formula & space group & case & functional & remark & thermoelectric power (TEP) at 300 K with doping of 1e+18 per cubic centimetre [μV/K] & thermoelectric power (TEP) at 300 K with doping of 1e+19 per cubic centimetre [μV/K] & thermoelectric power (TEP) at 300 K with doping of 1e+20 per cubic centimetre [μV/K] & thermoelectric power (TEP) at 300 K with doping of 1e+21 per cubic centimetre [μV/K] \\
\hline
alpha-KYW$_2$O$_8$ & - & hole carriers & r²SCAN+SOC & The holes are so heavy that they may hop rather than move in bands, which the calculation assumes & 748 & 550 & 351 & 154 \\
Ta3Ga2 & P4/mbm & holes & r²SCAN+SOC & The undoped crystal's own electrons and holes change the coefficient by 10 μV/K or more up to 10²¹ per cm³ at 300 K, up to 10²¹ at 600 K and up to 10²¹ at 900 K, and the second set's often at heavier doping and lower temperature too. Those values hang on the overlap, and on giving electrons and holes the same relaxation time. HSE06 gives these bands no gap & 8 & 8 & 8 & 7 \\
antipolar orthorhombic ZrO$_2$ & - & hole carriers & r²SCAN+SOC & - & 682 & 484 & 288 & 101 \\
CaSi$_2$O$_5$ & #2 & hole carriers & r²SCAN+SOC & - & 680 & 482 & 286 & 100 \\